compound & symmetry & method & result & experiment \\
\hline
CsFeO4Si & F-43m & r2SCAN+U & density 3.60 g/cm³ & - \\
Cu2Se4TiZn & I-4 & r2SCAN+rVV10 & density 5.33 g/cm³; energy above competing phases 83 meV/atom; cohesive energy 3.90 eV/atom & - \\
CsCl-type CdSc & - & PBEsol & density 6.172 g/cm³; mean distance to the nearest neighbour 3.018 Å; lattice constant a 3.485 Å; mean distance from the Cd site to its 8 nearest neighbours 3.018 Å & a = 3.513 Å (CsCl type, 298 K) \\
MgNi2Sc3Si4 & Cm & r²SCAN & density 4.03 g/cm³; energy above competing phases 45 meV/atom; cohesive energy 4.91 eV/atom; states at Fermi level 0.48 per eV per atom & - \\
ZnMn2Cl6 & P42/mnm & r2SCAN+U & density 3.21 g/cm³; energy above competing phases 43 meV/atom & - \\
CrGeTe3 & R-3 & r2SCAN+rVV10 & density 5.95 g/cm³; energy above competing phases -54 meV/atom; cohesive energy 3.37 eV/atom & density 6.091 g/cm³ (trigonal, 293 K, calculated from X-ray cell) \\
Mg2O6SbY & R3 & r²SCAN & density 5.05 g/cm³; energy above competing phases 38 meV/atom; cohesive energy 5.45 eV/atom & - \\
CoH6Zr & F-43m & r²SCAN & density 4.33 g/cm³; energy above competing phases 20 meV/atom; cohesive energy 3.31 eV/atom; states at Fermi level 0.17 per eV per atom & - \\
KYAgTe4 & P4/nmm & r2SCAN+rVV10 & density 5.96 g/cm³; energy above competing phases 21 meV/atom; cohesive energy 3.58 eV/atom; states at Fermi level 0.25 per eV per atom & - \\
FeAuF6 & Fm-3m & r2SCAN+U & density 4.73 g/cm³; energy above competing phases 113 meV/atom & - \\
BGaHgSe4 & I-4 & r2SCAN+rVV10 & density 6.37 g/cm³; energy above competing phases 13 meV/atom; cohesive energy 3.38 eV/atom & - \\
TaMn & P4/nmm & r²SCAN & density 12.36 g/cm³; energy above competing phases 163 meV/atom; cohesive energy 5.56 eV/atom; states at Fermi level 0.61 per eV per atom & - \\
RbS2Y & P63/mmc & r2SCAN+rVV10 & density 3.68 g/cm³; cohesive energy 5.01 eV/atom & - \\
H4MgTi & P4/mmm & r²SCAN & density 2.64 g/cm³; energy above competing phases 44 meV/atom; cohesive energy 2.98 eV/atom; states at Fermi level 0.01 per eV per atom & - \\
Na2S & P63mc & r2SCAN+rVV10 & density 1.94 g/cm³; cohesive energy 3.01 eV/atom & Na2S (C1, Fm-3m): density 1.856 g/cm³; Na2S (Fm-3m): cohesive energy 2.94 eV per atom (heats of formation) \\
Fe2Mn2Si & P212121 & r²SCAN & density 6.54 g/cm³; cohesive energy 4.23 eV/atom; states at Fermi level 0.468 per eV per atom & - \\
Br6CrCsNi & F-43m & r2SCAN+U & density 4.38 g/cm³; energy above competing phases 226 meV/atom & - \\
F6FeTl3 & P21/c & r2SCAN+U & density 7.08 g/cm³; energy above competing phases -20 meV/atom & - \\
antiperovskite Fe3MnN & - & r²SCAN & density 7.00 g/cm³; energy above competing phases 158 meV/atom; cohesive energy 4.48 eV/atom; states at Fermi level 0.59 per eV per atom & - \\
Co5Mn4Sn & R-3m & PBE & density 8.52 g/cm³; energy above competing phases 17 meV/atom; cohesive energy 4.41 eV/atom; states at Fermi level 0.64 per eV per atom & - \\
B2HfTi & P21/m & r²SCAN & density 8.72 g/cm³; energy above competing phases 55 meV/atom; cohesive energy 6.65 eV/atom; states at Fermi level 0.45 per eV per atom & - \\
CoGeHTi & P4/nmm & r²SCAN & density 7.00 g/cm³; energy above competing phases 90 meV/atom; cohesive energy 4.27 eV/atom; states at Fermi level 0.49 per eV per atom & - \\
KMnO4V & Cmcm & r2SCAN+U & density 3.12 g/cm³ & - \\
LiAsTeS & Pmc21 & r2SCAN+D4 & density 4.16 g/cm³ & - \\
B2 IrY & Pm-3m & PBE & density 11.56 g/cm³; energy above competing phases 2 meV/atom; cohesive energy 6.55 eV/atom; states at Fermi level 0.46 per eV per atom & - \\
AgBr2Cs & P4/nmm & r2SCAN+rVV10 & density 4.80 g/cm³; energy above competing phases -3 meV/atom; cohesive energy 2.98 eV/atom & - \\
CoLi2NiO4 & Imma & r2SCAN+U & density 4.99 g/cm³; energy above competing phases 12 meV/atom & - \\
B2Ir3Th & P6/mmm & PBE & density 16.33 g/cm³; energy above competing phases -13 meV/atom; cohesive energy 7.49 eV/atom; states at Fermi level 0.39 per eV per atom & - \\
manganese aluminum oxide spinel & Fd-3m & r2SCAN+U & density 4.15 g/cm³ & density 4.12 g/cm³ (spinel, powder, 293 K, pycnometry) \\
Li2ZnI4 & Pnma & r2SCAN+rVV10 & density 4.49 g/cm³; energy above competing phases 1 meV/atom; cohesive energy 2.60 eV/atom & - \\
AgAuK2 & Fm-3m & r2SCAN+rVV10 & density 5.30 g/cm³; energy above competing phases 125 meV/atom; cohesive energy 2.23 eV/atom; states at Fermi level 0.09 per eV per atom & - \\
Ac2PtGe & Fm-3m & r²SCAN & density 10.55 g/cm³; cohesive energy 5.04 eV/atom; states at Fermi level 0.036 per eV per atom & - \\